Q: What does r²SCAN give for Sc8RhSn2 [Immm, orthorhombic]?
A: The total spin moment (SOC included) is 5.18 μB per formula unit.

Task: estimate the r²SCAN result for NaLa3GeS7 [P63].
Answer: enthalpy of formation -1.9 eV atom⁻¹

Task: estimate the r²SCAN+rVV10 result for Sr2NI [R-3m].
Answer: m_e* (DOS) 1.2 mₑ, N_C (300 K) 3.5e+19 cm^-3, energy of the next conduction band above the lowest one 1.23 eV, effective mass of holes 11 mₑ, density-of-states mass m_d* for holes 23 mₑ and valence-band effective DOS at 300 K 2.8e+21 cm^-3

Q: What does GGA-PBEsol give for Ta2WTi [Fm-3m, cubic]?
A: The near-Fermi-level density of states (DOS, window half-width ≈ 0.2 eV) is 1.437 states/eV per atom and the Fermi-surface average of v_F is 4.681 10⁵ m/s.